| formula | space group | case | theory | remark | result |
|---|---|---|---|---|---|
| tetragonal Mn₈Sn | I4/mmm | +1% uniaxial deformation along [001] | DFT-PBEsol | - | density of electronic states g(E) within roughly 0.2 eV on either side of the Fermi level 1.157 states/eV per atom; strain energy Es 0.708 meV atom⁻¹; stress along the uniaxial loading direction (positive for tension) 1.912 GPa |
| hexagonal Ir₁₂Si₇Sr₂ | P-6 | - | DFT-r2SCAN | - | formation energy from the elements -0.7 eV/atom |
| monoclinic H₈KN₄Yb | C2/c | - | DFT-r2SCAN | - | total magnetic moment per atom 0.1 μ_B/atom |
| hexagonal Ag₃CaGa₂ | P6/mmm | - | r²SCAN, with independent particles | - | Im(ñ) of the film at 365 nm 2.02; film refractive index at 365 nm 1.08 |
| orthorhombic AsCdSe₃Tl | Pmn2₁ | - | DFT-HSE06 | - | calculated smallest direct gap 1.91 eV |
| BaNiO₃(10-10) covered by CoF₂(101) | - | - | r²SCAN+rVV10 | - | W_sep 0.74 J/m2; minimum interfacial distance 2.12 Å; interface dipole potential 2.12 eV |
| monoclinic La₃NiZn | C2/m | - | DFT-r2SCAN | metallic, and in good metals electrons carry most of the heat | bulk modulus divided by modulus of rigidity 4.08; longitudinal acoustic velocity 2.95 km/s; shear wave velocity 1.27 km/s; Debye-averaged speed of sound 1.43 km/s; θD 144 K; κL,min 0.35 W m-1 K-1 |
| orthorhombic As₂PtSr₂ | Cmc2₁ | temperature: 600, bands: hse06, carriers: holes, doping: 19 | AMSET without the carriers' screening of phonons (r²SCAN's bands fitted to HSE06's, with spin-orbit coupling) | - | p-type Seebeck coefficient S (10¹⁹ cm⁻³, 600 K, AMSET) 392 μV/K; AMSET power factor S²σ at optimal hole doping at 600 K 6.9 μW/(cm K²); p-type PF_max (AMSET, best axis, 600 K) 18.2 μW/(cm K²); AMSET p-type PF_best/PF_worst at 600 K and the optimal doping for the best axis 1000; p-type zT_max at 600 K for an assumed κ_lat 0.32 |
| orthorhombic B₆Mn₅ | Cmmm | - | DFT-r2SCAN | - | highest lattice vibrational frequency 899 1/cm; phonon band center 447 1/cm; Debye temperature from the first moment of the phonon density of states 857 K; width of the largest phonon bandgap 90 1/cm; ZPE 83.1 meV atom⁻¹; mass-specific isochoric heat capacity at 298 K 0.552 kJ/(kg K) |
| Ba3Mg2Bi4 | C2/m | - | r²SCAN+rVV10 shifted to the HSE06 gap | - | calculated excess of the optical onset over the energy gap 0.13 eV; direct-transition absorption onset at α = 10 × 10⁴ cm⁻¹ 0.51 eV; α_dir(589 nm) 27 per μm; photovoltaic efficiency limit of a 0.5 μm film from direct optical transitions 1.8 % |
| W(110) in contact with Li-terminated LiAlO₂(101) | - | - | r²SCAN+rVV10 | this method failed a lab check: a work of adhesion's change between two substrates | W_sep 1.15 J/m2; adhesion energy Wad (capped at twice the metal's surface energy) 1.15 J/m2; Young's contact angle 135 degrees |
| Sr2GaTeSe5 | Cmc21 | - | r²SCAN+rVV10 | - | plasma frequency 2.03 eV; RMS Fermi velocity 7.59 ×10⁵ m/s; resistivity–mean free path product (ρλ) 97.1 ×10⁻¹⁶ Ω m²; plasma frequency along the direction where it is lowest 0.23 eV; largest principal value of ωp 3.48 eV; ρλ product along the best axis 34.2 ×10⁻¹⁶ Ω m² |